Crystal  Space group  Case  Functional  Remark  Result
DyPtP  #187  -  r2SCAN meta-GGA  -  nearest neighbours (Pt–P) 2.37 Å; nearest neighbours (Dy–Pt) 3.06 Å
Sr<sub>2</sub>Ni<sub>2</sub>Au  #71  -  r2SCAN meta-GGA  -  absorption of a small sphere in water (400 to 700 nm) 19 μm²/μm³; absorption of a small sphere in water (700 to 1350 nm) 6.7 μm²/μm³
CaH<sub>2</sub>P<sub>2</sub>O<sub>7</sub>  #15  Vac<sub>O</sub> center, site 8f at 0.09 0.24 0.6  DD-RSH-CAM  further charges may be stable  transition level above valence band (+2/0) 5.17 eV; transition level below conduction band (+2/0) 5.52 eV
KPO2F2  Pnma  -  r2SCAN meta-GGA  -  mean electron mass 0.58 m_e
Na<sub>4</sub>BaP<sub>2</sub>  #166  -  r2SCAN+SOC  -  valence spin splitting 0.00 meV; valence spin splitting coefficient α 0.00 eV Å; conduction spin splitting 0.00 meV; conduction spin splitting coefficient α 0.00 eV Å
Ni4ZnB  Immm  -  r2SCAN meta-GGA  -  plasma frequency 3.52 eV; rms Fermi velocity 3.14 ×10⁵ m/s; resistivity times mean free path 13.6 ×10⁻¹⁶ Ω m²; lowest plasma frequency 3.07 eV; highest plasma frequency 3.97 eV; resistivity times mean free path along best axis 11.0 ×10⁻¹⁶ Ω m²
YCuInGa4  P4/mmm  -  SevenNet-0 (machine-learned potential)  -  lowest optical phonon at the zone centre (negative if imaginary) 47.19 cm⁻¹
sulvanite-type Cu<sub>3</sub>NbS<sub>4</sub>  -  at 300 K  r2SCAN meta-GGA  -  cubic forces at classical thermal displacements percent of harmonic 17; four phonon percent of heat carrying phonons scattering 9; tunnelling percent of conductivity 3